DFT results

Formula; Symmetry; Method; Remark; Result
LaO4N; #189; r2SCAN; -; energy above competing phases 40 meV/atom
TiTaAuB; Cmcm; r2SCAN; with spin-orbit coupling; energy above competing phases 46 meV/atom
CuSrNa; #164; r2SCAN; -; "energy above competing phases 21 meV/atom; states at Fermi level 0.55 per eV per atom"
FeBiCaB2O7; #35; r2SCAN; with spin-orbit coupling; energy above competing phases 42 meV/atom